Calculated properties

Q: What does DFT (r2SCAN) give for Mg3Au2Ga3 (Cmcm)?
A: The mean atoms-in-molecules (AIM) charge on Mg is 1.59 e, the mean atoms-in-molecules (AIM) charge on Au is -1.82 e and the mean atoms-in-molecules (AIM) charge on Ga is -0.37 e.

Q: What does DFT (r2SCAN) give for LaEuGe2O7 (No. 5)?
A: The mean atoms-in-molecules (AIM) charge on La is 2.25 e, the mean atoms-in-molecules (AIM) charge on Eu is 2.17 e, the mean atoms-in-molecules (AIM) charge on Ge is 2.48 e and the mean atoms-in-molecules (AIM) charge on O is -1.34 e.